Computed values

Pt3NbMg2Sb3 (Cc, no. 9)
functional: r2SCAN with spin–orbit coupling
hole-band spin splitting: 13 meV
VB spin-splitting coefficient α: 0.38 eV Å
SOC-induced conduction-band spin splitting: 0.00 meV
conduction band spin splitting parameter α_c: 0.19 eV Å

ZrBa3S5 (I4/mcm, no. 140)
functional: r2SCAN with spin–orbit coupling
hole-band spin splitting: 0.00 meV
VB spin-splitting coefficient α: 0.00 eV Å
SOC-induced conduction-band spin splitting: 0.00 meV
conduction band spin splitting parameter α_c: 0.00 eV Å

HfCa2Se4 (Pbam, no. 55)
functional: r2SCAN with spin–orbit coupling
hole-band spin splitting: 0.00 meV
VB spin-splitting coefficient α: 0.00 eV Å
SOC-induced conduction-band spin splitting: 0.00 meV
conduction band spin splitting parameter α_c: 0.00 eV Å

SrNaKBr4 (Imma, no. 74)
functional: r2SCAN with spin–orbit coupling
hole-band spin splitting: 0.00 meV
VB spin-splitting coefficient α: 0.00 eV Å
SOC-induced conduction-band spin splitting: 0.00 meV
conduction band spin splitting parameter α_c: 0.00 eV Å

C18H20N4O8 (P-1, no. 2)
functional: r2SCAN with spin–orbit coupling
hole-band spin splitting: 0.00 meV
VB spin-splitting coefficient α: 0.00 eV Å
SOC-induced conduction-band spin splitting: 0.00 meV
conduction band spin splitting parameter α_c: 0.00 eV Å

ZrHSeCl (R3m, no. 160)
functional: r2SCAN with spin–orbit coupling
hole-band spin splitting: 190 meV
SOC-induced conduction-band spin splitting: 46 meV

VZnAgO4 (I-4, no. 82)
functional: r2SCAN with spin–orbit coupling
hole-band spin splitting: 77 meV
SOC-induced conduction-band spin splitting: 0.00 meV

C8H10ClN3O (P-1, no. 2)
functional: r2SCAN with spin–orbit coupling
hole-band spin splitting: 0.00 meV
VB spin-splitting coefficient α: 0.00 eV Å
SOC-induced conduction-band spin splitting: 0.00 meV
conduction band spin splitting parameter α_c: 0.00 eV Å